First-principles data

Q: What does r²SCAN give for Al2Ir2CoCrZr2 [P-4m2, #115] (remark: metallic, and in good metals electrons carry most of the heat)?
A: The bulk-to-shear modulus ratio is 2.23, the speed of sound (longitudinal) is 5.29 km/s, the transverse sound velocity is 2.80 km/s, the average sound velocity is 3.13 km/s, the T_Debye is 374 K and the minimum lattice contribution to the thermal conductivity is 0.97 W m⁻¹ K⁻¹.

Task: estimate the r2SCAN + SOC result for electrons as charge carriers in PtHoSb [F-43m, #216] (remark: The undoped crystal's own electrons and holes change the coefficient by 10 μV/K or more up to 10¹⁸ per cm³ at 600 K and up to 10¹⁹ at 900 K, and the second set's often at heavier doping and lower temperature too. Those values hang on the gap, and on giving electrons and holes the same relaxation time. In the DFT code and without spin-orbit coupling, HSE06 gives these bands a gap of 0.74 eV).
Answer: peak relaxation-time-normalized power factor at room temperature with S at least 100 μV K⁻¹ in absolute value 21 ×10¹⁰ W/(m K² s)

Task: estimate the r²SCAN result for IrRhRuTa [Pmmm, #47].
Answer: wavelength of the dip in R(λ) 720 nm and reflectivity at the dip wavelength 53 %

Q: What does r²SCAN give for zirconium dodecaboride (ZrB12) [Fm-3m, #225]?
A: The mean coefficient of linear thermal expansion at 1000 K is 8.9 ppm/K and the mean coefficient of linear thermal expansion at 1300 K is 9.2 ppm/K.

Q: What does r2SCAN + SOC give for Cu4Co3Zr2 [Fmmm, #69]?
A: The spin magnetisation is 0.35 T.

Q: What does r2SCAN with HSE06 band edges give for an IrRu gate on a-SiO2 (remark: a learned potential made the glass; doubtful)?
A: The p-SBH is 4.675 eV.

Q: What does r2SCAN+rVV10 give for Ba6Sb2NSe [P21/c]?
A: The heat of formation is -1.28 eV/atom.

Task: estimate the r²SCAN result for MgCoGe2 [Cmcm].
Answer: C_abs/V of a small sphere in water (400–700 nm) 10 μm²/μm³ and C_abs/V of a small sphere in water (700–1350 nm) 4.5 μm²/μm³

Q: What does r²SCAN give for Ti6N [P-31m]?
A: The real part of the dielectric function at 633 nm is 3.6 and the imaginary permittivity ε″ at 633 nm is 25.

Task: estimate the r²SCAN result for Ni6Pt [C2/m].
Answer: stiffness coefficient c44 74.5 GPa, stiffness coefficient c55 123 GPa, stiffness coefficient c66 136 GPa, stiffness coefficient c15 31.2 GPa, stiffness coefficient c25 -14.6 GPa and stiffness coefficient c35 -14.8 GPa

Q: What does r²SCAN give for CaGaTaO5 [C2/c]?
A: The cell volume per atom is 13.0 A^3/atom.

Q: What does HSE give for AgRb3F6 [P2_1/c, #14]?
A: The calculated min. direct gap is 3.08 eV.

Task: estimate the r²SCAN result for the Y3SbO7 (001) surface [Cmcm, #63] (Y2O3-terminated, with 2 O beneath, from the bulk band edges).
Answer: surface ionization potential 4.77 eV

Task: estimate the GGA-PBEsol result for ordered Hg0.75Zn0.25S [P-43m, #215] (ordered variant in P-43m).
Answer: cell volume per atom 23.7 A^3/atom

Task: estimate the Stillinger-Weber (force field) result for ordered HgSe0.5S0.5 [P-4m2, #115] (superlattice, 3/3 stacking).
Answer: cell volume per atom 26.6 A^3/atom

Q: What does HSE give for CdK2SiS4 [I-42m, #121] (remark: without LO-TO splitting)?
A: The ω_max(Γ) is 508 cm⁻¹.

Task: estimate the r²SCAN result for SrCuGa2 [Cmcm].
Answer: stiffness coefficient c44 25.2 GPa, stiffness coefficient c55 50.5 GPa and stiffness coefficient c66 14.9 GPa

Q: What does r2SCAN+rVV10 give for a NbB2 (10-11) (P6/mmm)/PbTiO3 (100) (P4mm) junction (remark: this method failed a lab check: work of separation)?
A: The work of separation is 1.52 J/m^2.

Task: estimate the revTPSS result for tetragonal cesium lead tribromide.
Answer: calculated bandgap 1.97 eV

Q: What does r²SCAN give for amorphous Fe39Co31B20Ta10 (remark: a learned potential made the glass)?
A: The specific heat capacity in the harmonic approximation at 100 K is 0.190 J g⁻¹ K⁻¹, the specific heat capacity in the harmonic approximation at 150 K is 0.265 J g⁻¹ K⁻¹, the specific heat capacity in the harmonic approximation at 200 K is 0.309 J g⁻¹ K⁻¹, the specific heat capacity in the harmonic approximation at 250 K is 0.338 J g⁻¹ K⁻¹, the specific heat capacity in the harmonic approximation at room temperature is 0.356 J g⁻¹ K⁻¹ and the specific heat capacity in the harmonic approximation at 400 K is 0.378 J g⁻¹ K⁻¹.

Q: What does r²SCAN give for La4Zn3In [R-3m]?
A: The bulk modulus B is 48 GPa.

Task: estimate the r²SCAN result for InCuGeS4 [I-4, #82] (remark: signs depend on the cell's orientation).
Answer: second-order NLO tensor element d31 41.0 pm/V and second-order NLO tensor element d14 20.5 pm/V

Q: What does r2SCAN+U give for FeBiY2O7 [Imma, #74]?
A: The E(VB) − E(VB−1) in the spin channel of the valence-band maximum is 0.48 eV.

Task: estimate the rVV10 result for C3H3BrN2O3 [P2_1/m, #11].
Answer: lowest zone-center optical phonon frequency (negative if imaginary) 38.66 cm⁻¹

Task: estimate the r2SCAN+rVV10 result for Y2CaTe4 [P2/m, #10].
Answer: bulk-to-shear modulus ratio 1.50, speed of sound (longitudinal) 3.71 km/s, transverse sound velocity 2.20 km/s, average sound velocity 2.44 km/s, T_Debye 224 K and minimum lattice contribution to the thermal conductivity 0.43 W m⁻¹ K⁻¹

Task: estimate the r²SCAN result for NiVTa [Imma, #74].
Answer: imaginary part of the dielectric constant due to interband transitions at 3 eV 21 and imaginary part of the dielectric constant due to interband transitions at 5 eV 11

Task: estimate the r²SCAN result for HoAlO3 [Pnma] (remark: without LO-TO splitting).
Answer: ω_max(Γ) 739 cm⁻¹

Task: estimate the r²SCAN result for CaSc4Ag5 [P4/mmm].
Answer: unscreened Drude plasma frequency ħω_p 4.39 eV, smallest eigenvalue of the unscreened plasma frequency tensor 3.36 eV, lowest-energy plasmon 11.00 eV, LSPR quality factor −ε′/ε″ (λ = 633 nm) 0.46, solar absorptance αs (opaque) 39 % and light transmittance τv of a 10 nm layer 51 %

Task: estimate the r2SCAN+rVV10 result for SiS2O8 [C2/m, #12] (T = 300 K).
Answer: median heat-carrier MFP 12 nm, median group velocity of heat-carrying phonons 5.0 km/s and median lifetime of heat-carrying phonons 2.2 ps

Q: What does PBEsol+SOC give for ZrPo [P6_3/mmc, #194] (remark: doubtful: the average over energy may be far from the value at the Fermi level itself, and can even change the other way)?
A: The DOS within ~0.2 eV of EF is 0.560 states/eV per atom.

Task: estimate the r2SCAN+U result for MoNa3F7 [Cm, #8].
Answer: Mo local moment 1.15 μB

Task: estimate the r2SCAN+SOC result for Pt7ZnSc4 [Imm2, #44] (middle dopant pair).
Answer: DOS within ~0.4 eV of EF 0.299 states/eV per atom